Computed values

Crystal & Symmetry & System & Functional & Remark & Result \\
\hline
CsO₂ & C2/m & - & r²SCAN & - & bulk modulus 20 GPa \\
Hf4TiZn3 & P4/mmm & - & r²SCAN & - & enthalpy of formation -0.2 eV/atom \\
GaAlTeO6 & P42nm & - & r²SCAN & - & mean Ga on-site force constant 289 N/m; mean Al on-site force constant 292 N/m; mean Te on-site force constant 770 N/m; mean O on-site force constant 282 N/m \\
orthorhombic Ni₂Si(001)/cubic CuI(100) interface, coincidence cell 2 & - & - & r2SCAN+rVV10 & this method failed a lab check: work of separation & ideal work of separation 1.19 J m⁻² \\
Tl₂CuF₄ & I4/mmm & - & r2SCAN+U & - & Cu-projected spin moment magnitude from a calculation with spin-orbit coupling 0.79 μB \\
La4Bi2O9 & P1 & O vacancy, site 1a at 0.17 0.6 0.58 & r2SCAN with HSE06 band edges & - & N_unpaired (q = +2) 0.00; N_unpaired (q = +1) 1; N_unpaired (q = 0) 0.00; N_unpaired (q = -2) 0.00 \\
Ag5Au12Al2 & Immm & - & r²SCAN & - & volume-normalized absorption cross section of a small nanosphere in water (400–700 nm) 30 μm²/μm³; volume-normalized absorption cross section of a small nanosphere in water (700–1350 nm) 1.3 μm²/μm³ \\
Re₃Fe & I4/mmm & (112) surface plane & r²SCAN & on (112), next to Re & r2SCAN activation energy for dissociation of adsorbed NH₃ 1.00 eV; r2SCAN dissociative adsorption energy of NH₃ (adjacent fragments) -1.80 eV; NH₃ dissociation TS energy (r2SCAN) -0.1 eV \\
Na₂Sc₂UTe₆ & C2/m & - & r2SCAN+rVV10 & - & Sc–Te nearest-neighbor distance 2.94 angstrom; U–Te nearest-neighbor distance 3.05 angstrom; Na–Te nearest-neighbor distance 3.16 angstrom \\
CoFeO(PO₄) & Pnma & - & r2SCAN+U & - & O 2p orbital occupancy per atom 5.1; DOS-weighted average of E − E_VBM over occupied O 2p states -3.63 eV \\
TlCeBr₆ & R-3 & - & HSE06 & - & max. abs. magnetic moment per Ce atom (within atomic spheres) 0.95 μB \\
FrAgF₆ & R-3m & - & r²SCAN & - & ⟨q_Bader⟩(Fr) 1.01 e; ⟨q_Bader⟩(Ag) 2.02 e; ⟨q_Bader⟩(F) -0.50 e \\
Hg3BeSe4 & I-42m & - & r2SCAN+rVV10 & - & volume 25 Å3/atom \\
C₁₅H₁₄BrNO & P-1 & - & r2SCAN+rVV10 & - & energy above hull (E_hull) 234 meV per atom; cohesive energy (E_coh) 4.98 eV/atom; theoretical density 1.65 g/cc \\
C12H8P8 & P-1 & - & r2SCAN+rVV10 & - & average atomic basin volume of carbon from Bader analysis 11.7 Å^3; average atomic basin volume of hydrogen from Bader analysis 7.0 Å^3; average atomic basin volume of phosphorus from Bader analysis 22.3 Å^3 \\
Na₂Mn₂SiSe₆ & C2/m & - & r²SCAN & - & μ_Mn 3.95 μB; μ_Si 0.04 μB \\